| compound | symmetry | method | L* value | redness (a*) | CIELAB yellow-blue coordinate b* | CIELAB chroma C* |
|---|---|---|---|---|---|---|
| NiAu5Zn4 | P4/mmm | DFT-r2SCAN | 88 | 0.00 | 13 | 13 |
| CaMgPt2Al | I-4m2 | DFT-r2SCAN | 80 | 1 | 10 | 10 |
| Ca3Pt2Zn9 | Immm | DFT-r2SCAN | 86 | -1 | 8 | 8 |
| Pd2Pt3Zn4 | P-3m1 | DFT-r2SCAN | 82 | 0.00 | 9 | 9 |